Computed values

| crystal | space group | method | remark | result |
|---|---|---|---|---|
| W2RuPt2Si4 | P3m1 | r2SCAN | - | unit cell volume 148.1 Å³; number of atoms in the cell 9 |
| Ir2Tl5 | C2/c | r2SCAN | - | unit cell volume (Z = 4) 664.5 Å³ |
| rhombohedral Au₂Ca₃ | R-3 | PBE | - | cell volume (hexagonal axes) 1272 Å³; number of formula units Z 9 |
| orthorhombic AsGa₂P | Pmn2₁ | GFN1-xTB (tight binding) | - | unit cell volume 185.4 Å³; number of formula units Z 2; volume per atom 23.18 Å³ |
| tetragonal AcMgTe | I4/mmm | r²SCAN+rVV10 | - | volume of the conventional unit cell (12 atoms) 402.6 Å³; volume per atom 33.55 Å³ |
| tetragonal Hg₃Se₂SnTe₂ | P4mm | PET-OMat-S (machine-learned potential) | doubtful: it relaxed to a cell whose proportions differ from the given one's by over 8% | conventional cell volume (8 atoms) 233.1 Å³ |
| monoclinic BNaO₂ | P2₁/c | r2SCAN | - | unit cell volume 202.9 Å³; number of formula units Z 4; volume per atom 12.68 Å³ |
| orthorhombic AsMgPSi | I2₁2₁2₁ | PET-OMAD-S (machine-learned potential) | - | unit cell volume 351.3 Å³; number of formula units Z 4; volume per atom 21.96 Å³ |
| hexagonal AlBaFeO₄ | P6₃ | r²SCAN+U+rVV10 | - | unit cell volume 217.1 Å³; number of atoms in the cell 14 |
| rhombohedral KAsF6 | R-3 | r2SCAN | - | volume of the unit cell (hexagonal axes, Z = 3) 370.6 Å³ |
| orthorhombic NiRuY₂Zn | Imm2 | PET-OMat-S (machine-learned potential) | - | cell volume 192.9 Å³; number of formula units Z 2 |
| tetragonal Ga₂Y₃Zn | P4/mmm | r2SCAN | - | volume of the conventional unit cell (Z = 1) 135.9 Å³ |